First-principles data

BaCu3 (R-3m) / r2SCAN meta-GGA / real part ε1 of the complex permittivity for 633 nm light -7.2 / imaginary part of the dielectric function at 633 nm 9.6
Rb3Ag2MgBr9 (P-3m1) / r2SCAN+rVV10 / real part ε1 of the complex permittivity for 633 nm light 1.2 / imaginary part of the dielectric function at 633 nm 1.7
Na4Ag (I41/a) / r2SCAN meta-GGA / real part ε1 of the complex permittivity for 633 nm light -9.8 / imaginary part of the dielectric function at 633 nm 2.3
Sc6As2P3Se (C2/m) / r2SCAN meta-GGA / real part ε1 of the complex permittivity for 633 nm light 10 / imaginary part of the dielectric function at 633 nm 11
YCoRh2B (P4/mmm) / r2SCAN meta-GGA / real part ε1 of the complex permittivity for 633 nm light 12 / imaginary part of the dielectric function at 633 nm 28
Ag8In (I4/mmm) / r2SCAN meta-GGA / real part ε1 of the complex permittivity for 633 nm light -18 / imaginary part of the dielectric function at 633 nm 2.9
Ba2Ca2Zn (I4/mmm) / r2SCAN meta-GGA / real part ε1 of the complex permittivity for 633 nm light -7.5 / imaginary part of the dielectric function at 633 nm 6.9
TiNiRhIn (I-4m2) / r2SCAN meta-GGA / real part ε1 of the complex permittivity for 633 nm light 13 / imaginary part of the dielectric function at 633 nm 25
La2NiSi2 (C2/m) / r2SCAN meta-GGA / real part ε1 of the complex permittivity for 633 nm light 4.5 / imaginary part of the dielectric function at 633 nm 16
GaSn4 (C2/m) / r2SCAN meta-GGA / real part ε1 of the complex permittivity for 633 nm light -43 / imaginary part of the dielectric function at 633 nm 23
Bi5O2S5 (C2/m) / r2SCAN meta-GGA / real part ε1 of the complex permittivity for 633 nm light 15 / imaginary part of the dielectric function at 633 nm 5.9
Y2Pd6Ge (P-3m1) / r2SCAN meta-GGA / real part ε1 of the complex permittivity for 633 nm light 2.7 / imaginary part of the dielectric function at 633 nm 21
TiWRe (Cmcm) / r2SCAN meta-GGA / real part ε1 of the complex permittivity for 633 nm light 7.7 / imaginary part of the dielectric function at 633 nm 32
In5Bi3 (Cmmm) / r2SCAN+rVV10 / real part ε1 of the complex permittivity for 633 nm light -31 / imaginary part of the dielectric function at 633 nm 25
SrCaCuAs2 (Cmc21) / r2SCAN meta-GGA / real part ε1 of the complex permittivity for 633 nm light 5.0 / imaginary part of the dielectric function at 633 nm 2.5
Ba2Pd6AuSi (C2/m) / r2SCAN meta-GGA / real part ε1 of the complex permittivity for 633 nm light 1.9 / imaginary part of the dielectric function at 633 nm 20